Simulation summary

r2SCAN run on LuTiSi (space group P4/nmm) finished: unit cell volume (Z = 2) = 116.3 Å³, volume per atom = 19.38 Å³
HSE06 run on MgCdS2 (space group P3m1) finished: unit cell volume (4 atoms) = 96.36 Å³